Computed values

Compound, Symmetry, Theory, Result
La2ScAlS6, P2_1/c, r²SCAN, Fröhlich coupling constant α for holes 1.46; hole polaron stabilization energy 62 meV; polaron-renormalized hole effective mass 0.84 m₀; mean energy of the longitudinal polar phonons 41 meV
Sc2Se3 (scandium(III) selenide), C2/m, r²SCAN, Fröhlich coupling constant α for holes 1.01; hole polaron stabilization energy 36 meV; polaron-renormalized hole effective mass 0.59 m₀; mean energy of the longitudinal polar phonons 35 meV
La2MoO6, I-42m, r²SCAN, Fröhlich coupling constant α for holes 5.67; mean energy of the longitudinal polar phonons 51 meV
Cs2S2O3·H2O, C2/m, r²SCAN, Fröhlich coupling constant α for holes 18.6; mean energy of the longitudinal polar phonons 26 meV